Calculated properties

Calculations on electrons in the conduction band of In$_2$S in P31m, trigonal with r2SCAN+SOC (remark: The undoped crystal's own electrons and holes change the coefficient by 10 μV/K or more up to 10²⁰ per cm³ at 300 K, up to 10²⁰ at 600 K and up to 10²¹ at 900 K, and the second set's often at heavier doping and lower temperature too. Those values, of which some even have their sign reversed, hang on the overlap, and on giving electrons and holes the same relaxation time. r2SCAN can close a real gap. HSE06 gives these bands no gap) yield a Seebeck coefficient S at T = 300 K and doping concentration 1e+18 cm⁻³ of 53 μV K⁻¹, a Seebeck coefficient S at T = 300 K and doping concentration 1e+19 cm⁻³ of 53 μV K⁻¹, a Seebeck coefficient S at T = 300 K and doping concentration 1e+20 cm⁻³ of 44 μV K⁻¹ and a Seebeck coefficient S at T = 300 K and doping concentration 1e+21 cm⁻³ of -40 μV K⁻¹.
Calculations on electrons in the conduction band of HfMgN$_2$ in I4$_1$/amd, tetragonal with HSE06+SOC yield a Seebeck coefficient S at T = 300 K and doping concentration 1e+18 cm⁻³ of -363 μV K⁻¹, a Seebeck coefficient S at T = 300 K and doping concentration 1e+19 cm⁻³ of -176 μV K⁻¹ and a Seebeck coefficient S at T = 300 K and doping concentration 1e+20 cm⁻³ of -50 μV K⁻¹.
Calculations on electrons in CuPS3 in P42/mnm with r2SCAN+SOC (remark: The undoped crystal's own electrons and holes change the coefficient by 10 μV/K or more up to 10¹⁸ per cm³ at 900 K, and the second set's often at heavier doping and lower temperature too. Those values hang on the gap, and on giving electrons and holes the same relaxation time. r2SCAN usually makes a gap too narrow) yield a Seebeck coefficient S at T = 300 K and doping concentration 1e+18 cm⁻³ of -673 μV K⁻¹, a Seebeck coefficient S at T = 300 K and doping concentration 1e+19 cm⁻³ of -475 μV K⁻¹, a Seebeck coefficient S at T = 300 K and doping concentration 1e+20 cm⁻³ of -280 μV K⁻¹ and a Seebeck coefficient S at T = 300 K and doping concentration 1e+21 cm⁻³ of -101 μV K⁻¹.
With r2SCAN+SOC, we obtain for p-type carriers in TlTi$_2$C in P6$_3$/mmc, hexagonal (remark: The undoped crystal's own electrons and holes change the coefficient by 10 μV/K or more up to 10²¹ per cm³ at 300 K, up to 10²¹ at 600 K and up to 10²¹ at 900 K, and the second set's often at heavier doping and lower temperature too. Those values hang on the overlap, and on giving electrons and holes the same relaxation time. r2SCAN can close a real gap. HSE06 gives these bands no gap) a Seebeck coefficient S at T = 300 K and doping concentration 1e+18 cm⁻³ of 10 μV K⁻¹, a Seebeck coefficient S at T = 300 K and doping concentration 1e+19 cm⁻³ of 10 μV K⁻¹, a Seebeck coefficient S at T = 300 K and doping concentration 1e+20 cm⁻³ of 10 μV K⁻¹ and a Seebeck coefficient S at T = 300 K and doping concentration 1e+21 cm⁻³ of 12 μV K⁻¹.
Calculations on p-type carriers in Cd$_3$HgSe$_4$ in P-43m, cubic with HSE06+SOC yield a Seebeck coefficient S at T = 300 K and doping concentration 1e+18 cm⁻³ of 492 μV K⁻¹, a Seebeck coefficient S at T = 300 K and doping concentration 1e+19 cm⁻³ of 297 μV K⁻¹, a Seebeck coefficient S at T = 300 K and doping concentration 1e+20 cm⁻³ of 126 μV K⁻¹ and a Seebeck coefficient S at T = 300 K and doping concentration 1e+21 cm⁻³ of 42 μV K⁻¹.
Calculations on holes in Al8C3N4 in R-3m with HSE06+SOC yield a Seebeck coefficient S at T = 300 K and doping concentration 1e+18 cm⁻³ of -4 μV K⁻¹, a Seebeck coefficient S at T = 300 K and doping concentration 1e+19 cm⁻³ of -4 μV K⁻¹, a Seebeck coefficient S at T = 300 K and doping concentration 1e+20 cm⁻³ of -4 μV K⁻¹ and a Seebeck coefficient S at T = 300 K and doping concentration 1e+21 cm⁻³ of -5 μV K⁻¹.
Calculations on electrons in Li2La2Ti3O10 in I4/mmm with r2SCAN+SOC yield a Seebeck coefficient S at T = 300 K and doping concentration 1e+18 cm⁻³ of -479 μV K⁻¹, a Seebeck coefficient S at T = 300 K and doping concentration 1e+19 cm⁻³ of -280 μV K⁻¹, a Seebeck coefficient S at T = 300 K and doping concentration 1e+20 cm⁻³ of -91 μV K⁻¹ and a Seebeck coefficient S at T = 300 K and doping concentration 1e+21 cm⁻³ of -36 μV K⁻¹.
With HSE06+SOC, we obtain for electrons in the conduction band of PbB$_4$O$_7$ in Pmn2$_1$, orthorhombic a Seebeck coefficient S at T = 300 K and doping concentration 1e+18 cm⁻³ of -470 μV K⁻¹, a Seebeck coefficient S at T = 300 K and doping concentration 1e+19 cm⁻³ of -275 μV K⁻¹ and a Seebeck coefficient S at T = 300 K and doping concentration 1e+20 cm⁻³ of -111 μV K⁻¹.
With HSE06+SOC, we obtain for holes in Ge2TeSe in R3m a Seebeck coefficient S at T = 300 K and doping concentration 1e+18 cm⁻³ of 427 μV K⁻¹, a Seebeck coefficient S at T = 300 K and doping concentration 1e+19 cm⁻³ of 234 μV K⁻¹ and a Seebeck coefficient S at T = 300 K and doping concentration 1e+20 cm⁻³ of 63 μV K⁻¹.
Calculations on p-type carriers in YAsTe in Pnma, orthorhombic with r2SCAN+SOC (remark: The undoped crystal's own electrons and holes change the coefficient by 10 μV/K or more up to 10²¹ per cm³ at 300 K, up to 10²¹ at 600 K and up to 10²¹ at 900 K, and the second set's often at heavier doping and lower temperature too. Those values, of which some even have their sign reversed, hang on the overlap, and on giving electrons and holes the same relaxation time. r2SCAN can close a real gap. HSE06 gives these bands no gap) yield a Seebeck coefficient S at T = 300 K and doping concentration 1e+18 cm⁻³ of -5 μV K⁻¹.
With r2SCAN+SOC, we obtain for p-type carriers in CeCs$_2$Cl$_6$ in P-3m1, trigonal a Seebeck coefficient S at T = 300 K and doping concentration 1e+18 cm⁻³ of 740 μV K⁻¹, a Seebeck coefficient S at T = 300 K and doping concentration 1e+19 cm⁻³ of 541 μV K⁻¹, a Seebeck coefficient S at T = 300 K and doping concentration 1e+20 cm⁻³ of 344 μV K⁻¹ and a Seebeck coefficient S at T = 300 K and doping concentration 1e+21 cm⁻³ of 154 μV K⁻¹.
With HSE06+SOC, we obtain for electrons in Li2Si in R-3m a Seebeck coefficient S at T = 300 K and doping concentration 1e+18 cm⁻³ of -3 μV K⁻¹, a Seebeck coefficient S at T = 300 K and doping concentration 1e+19 cm⁻³ of -2 μV K⁻¹, a Seebeck coefficient S at T = 300 K and doping concentration 1e+20 cm⁻³ of -2 μV K⁻¹ and a Seebeck coefficient S at T = 300 K and doping concentration 1e+21 cm⁻³ of -2 μV K⁻¹.
With r2SCAN+SOC, we obtain for p-type carriers in GaSrAsO in P6$_3$mc, hexagonal a Seebeck coefficient S at T = 300 K and doping concentration 1e+18 cm⁻³ of 389 μV K⁻¹, a Seebeck coefficient S at T = 300 K and doping concentration 1e+19 cm⁻³ of 205 μV K⁻¹, a Seebeck coefficient S at T = 300 K and doping concentration 1e+20 cm⁻³ of 93 μV K⁻¹ and a Seebeck coefficient S at T = 300 K and doping concentration 1e+21 cm⁻³ of 41 μV K⁻¹.
With HSE06+SOC, we obtain for electrons in the conduction band of AgBF$_4$ in Pnma, orthorhombic a Seebeck coefficient S at T = 300 K and doping concentration 1e+18 cm⁻³ of -432 μV K⁻¹, a Seebeck coefficient S at T = 300 K and doping concentration 1e+19 cm⁻³ of -239 μV K⁻¹ and a Seebeck coefficient S at T = 300 K and doping concentration 1e+20 cm⁻³ of -83 μV K⁻¹.
With r2SCAN+SOC, we obtain for electrons in the conduction band of BiGeTe$_3$ in C2/m, monoclinic (remark: The undoped crystal's own electrons and holes change the coefficient by 10 μV/K or more up to 10²⁰ per cm³ at 300 K, up to 10²⁰ at 600 K and up to 10²⁰ at 900 K, and the second set's often at heavier doping and lower temperature too. Those values hang on the overlap, and on giving electrons and holes the same relaxation time. r2SCAN can close a real gap. HSE06 gives these bands no gap) a Seebeck coefficient S at T = 300 K and doping concentration 1e+21 cm⁻³ of -18 μV K⁻¹.
With r2SCAN+SOC, we obtain for electrons in SrAl4O7 in C2/c a Seebeck coefficient S at T = 300 K and doping concentration 1e+18 cm⁻³ of -386 μV K⁻¹, a Seebeck coefficient S at T = 300 K and doping concentration 1e+19 cm⁻³ of -197 μV K⁻¹ and a Seebeck coefficient S at T = 300 K and doping concentration 1e+20 cm⁻³ of -61 μV K⁻¹.